DFT results

| Formula | Space group | System | Method | Surface electron affinity (EA) [eV] |
|---|---|---|---|---|
| SnTlPS$_{4}$ | Pna2$_{1}$, No. 33 | (110) surface, Tl termination above S, from the bulk band edges | r2SCAN+rVV10 | 3.37 |